DFT results

At the r2SCAN+rVV10 level, FrAgZrSe3 in Cmcm, orthorhombic shows an energy above hull (E_hull) of 12 meV per atom, a ρ of 6.43 g/cm^3 and a formation energy with SOC of -1.235 eV/atom.
According to HSE, Nb3SCl7 in P3m1, trigonal has a calculated band gap of 1.73 eV.
According to r²SCAN, AgPbPuO5 in C2/c, monoclinic has a splitting between the top valence band and the next same-spin band of 0.24 eV.
At the r²SCAN level, Ca2La3Mg2 in Cmmm, orthorhombic shows a ρ of 3.67 g/cm^3.
At the r2SCAN+rVV10 level, PdSiS3 in C2/m, monoclinic (temp. 300 K) shows an a-axis κ_ph within one 100 nm crystallite of 0.83 W/(m·K), a κ_L ∥ b (within one 100 nm grain) of 30 W/(m·K) and a κ_L along c in a single 100 nm grain of 1.2 W/(m·K).
According to r2SCAN+U, Ba2CrAmO6 in Fm-3m, cubic has a saturation magnetization of 0.082 T.
According to r²SCAN, V2SiO4 in Fd-3m, cubic has a ρ of 4.66 g/cm^3, an E_hull (compound itself excluded from the hull) of -13 meV per atom and a cohesive energy per atom of 6.25 eV/atom.
At the r²SCAN level, a neutral Fe-on-Sb antisite in Ti2FeCoSb2 in P-4m2 (24-atom cell) (remark: doubtful) shows a near-Fermi-level density of states (DOS, window half-width ≈ 0.4 eV) of 0.408 states/eV per atom, a near-E_F spin polarization of -27.33 %, a net magnetic moment of the simulation cell (spin only) of 6.417 μ_B and a largest on-site spin moment of 3.080 μ_B.